monoclinic In2UI4Cl2 [#12] was studied in r2SCAN+rVV10, where its local magnetic moment on U equals 1.88 μ_B and its local magnetic moment on Cl equals -0.04 μ_B.
trigonal Rb3Ag2NiF9 [#164] was studied in r2SCAN+U, where its local magnetic moment on Ag equals 0.53 μ_B and its local magnetic moment on Ni equals -1.63 μ_B.
Within r2SCAN, cubic WMnRu2 [#225] is found to have a local magnetic moment on Mn of 3.87 μ_B and a local magnetic moment on Ru of 0.42 μ_B.
Eu2SiO3Cl2 [I4/m] was studied in r2SCAN, where its local magnetic moment on Eu equals 6.76 μ_B.
Within r2SCAN, rhombohedral Fr2CdZn3F12 [#166] is found to have a local magnetic moment on Cd of 0.07 μ_B and a local magnetic moment on Zn of 0.21 μ_B.
Tl6MnI8 [P-31m] was studied in r2SCAN+U+rVV10, where its local magnetic moment on Mn equals 4.64 μ_B.
Within r2SCAN, monoclinic CeAsOSe2 [#11] is found to have a local magnetic moment on Ce of 0.77 μ_B.
monoclinic SrIrF6·2H2O [#14] was studied in r2SCAN, where its local magnetic moment on Ir equals 0.51 μ_B.
Within r2SCAN, rhombohedral Sc2Co3Ga [#166] is found to have a local magnetic moment on Sc of -0.28 μ_B and a local magnetic moment on Co of 1.66 μ_B.
VNi4Ir [C2/m] was studied in r2SCAN, where its local magnetic moment on V equals -0.39 μ_B and its local magnetic moment on Ir equals 0.29 μ_B.
Within r2SCAN, monoclinic Ag2Mn3S6 [#12] is found to have a local magnetic moment on Ag of -0.06 μ_B.
monoclinic Ba8In2Si [#12] was studied in r2SCAN, where its local magnetic moment on In equals -0.07 μ_B and its local magnetic moment on Si equals -0.10 μ_B.